Within r2SCAN+U, trigonal Ni3PdPt2O9 (P3c1) is found to have a unit-cell volume (Z = 2) of 311.4 Å³.
Y2InN3 (P-3m1) was studied in PET-MAD-S 1.6 (machine-learned potential), where its unit-cell volume (Z = 1) equals 83.50 Å³.
Within PBE, tetragonal arsenic (I4/mmm) is found to have a unit-cell volume of 125.2 Å³, a number of atoms in the cell of 6 and a volume per atom of 20.87 Å³.
Within PBE, tetragonal Ta5Co4P4 (I4/m) is found to have a unit-cell volume of 345.3 Å³ and a number of atoms in the cell of 26.
Within r2SCAN+D3(BJ), orthorhombic BaIrAs2 (Cmcm) is found to have a unit-cell volume (16 atoms) of 360.6 Å³.
Within revPBE+D3, hcp technetium (P6_3/mmc) is found to have a unit-cell volume of 27.84 Å³ and a number of atoms in the cell of 2.
MgAgSe2O6 (C2/m) was studied in r²SCAN, where its unit-cell volume (20 atoms) equals 293.2 Å³.
tetragonal Zn3S2Se (P-4m2) was studied in r²SCAN, where its unit-cell volume equals 247.0 Å³ and its number of formula units Z equals 2.
Within rigid-ion Morse (force field), cubic tribarium silicate (P-43m) is found to have a unit-cell volume (9 atoms) of 170.6 Å³ and a volume per atom of 18.95 Å³.
cubic NbMo2 (Fd-3m) was studied in HSE12s, where its unit-cell volume (Z = 8) equals 402.8 Å³.
hexagonal tungsten(IV) sulfide (P6_3/mmc) was studied in PET-MAD-S 1.6+D3(BJ) (machine-learned potential), where its unit-cell volume (6 atoms) equals 107.8 Å³.
Within r²SCAN, orthorhombic RbSc2F7 (Cmmm) is found to have a unit-cell volume (20 atoms) of 286.0 Å³ and a volume per atom of 14.30 Å³.
Within r2SCAN+rVV10, monoclinic ThICl3 (C2/m) is found to have a unit-cell volume (20 atoms) of 611.2 Å³.
trigonal TiSn2SSe5 (P3m1) was studied in r2SCAN+rVV10, where its unit-cell volume (9 atoms) equals 220.1 Å³ and its volume per atom equals 24.46 Å³.
Within SCAN+rVV10, cubic LiNbIrAl (F-43m) is found to have a unit-cell volume of 226.3 Å³ and a number of formula units Z of 4.
cubic HfZr2In (Fm-3m) was studied in PBE, where its unit-cell volume equals 355.5 Å³ and its number of atoms in the cell equals 16.
Within PET-MAD-S 1.6 (machine-learned potential), tetragonal PtCuAgZn (P4mm) is found to have a unit-cell volume of 57.59 Å³ and a number of atoms in the cell of 4.
orthorhombic Sr4AsP (Cmcm) was studied in OFR2, where its unit-cell volume equals 745.0 Å³, its number of formula units Z equals 4 and its volume per atom equals 31.04 Å³.
Within vdW-DF-C09, Al4Te2SeS (P3m1) is found to have a unit-cell volume of 216.5 Å³ and a number of formula units Z of 1.
Within r²SCAN, triclinic La13Ag2 (P-1) is found to have a unit-cell volume of 528.1 Å³, a number of formula units Z of 1 and a volume per atom of 35.21 Å³.
Mo3Co (Pm-3n) was studied in SevenNet-0 (machine-learned potential), where its unit-cell volume equals 118.5 Å³ and its number of formula units Z equals 2.
Within r²SCAN, orthorhombic ZrCu2 (Cmcm) is found to have a unit-cell volume of 185.8 Å³, a number of atoms in the cell of 12 and a volume per atom of 15.48 Å³.
tetragonal BaSr3S4 (P4/mmm) was studied in SevenNet-l3i5 (machine-learned potential), where its unit-cell volume equals 235.7 Å³ and its number of formula units Z equals 1.
Within r2SCAN0, B1 baria is found to have a unit-cell volume of 168.2 Å³, a number of atoms in the cell of 8 and a volume per atom of 21.02 Å³.
Within PBEsol, orthorhombic HgInGaTe4 (Aem2) is found to have a unit-cell volume (Z = 4) of 914.3 Å³.
Rb3SnCl6 (P21/c) was studied in r2SCAN+rVV10, where its unit-cell volume (Z = 2) equals 654.4 Å³.
Within CHGNet 0.3.0 (machine-learned potential), trigonal BaHfV2O8 (P-3m1) is found to have a unit-cell volume of 208.4 Å³ and a number of formula units Z of 1.
Within SevenNet-l3i5 (machine-learned potential), Ba2CaRuSe6 (I4/m) is found to have a unit-cell volume of 567.3 Å³, a number of formula units Z of 2 and a volume per atom of 28.36 Å³.
Within EAM (force field), trigonal Pd9Ag2Au (P-3m1) is found to have a unit-cell volume (12 atoms) of 182.5 Å³ and a volume per atom of 15.21 Å³.
Within PBE, CrW2NbC4 (Pmm2) is found to have a unit-cell volume of 82.48 Å³, a number of atoms in the cell of 8 and a volume per atom of 10.31 Å³.
Within r²SCAN, CeC (Fm-3m) is found to have a unit-cell volume (8 atoms) of 140.2 Å³.
cubic Pb3HgS4 (P-43m) was studied in optB88-vdW, where its unit-cell volume (8 atoms) equals 269.1 Å³.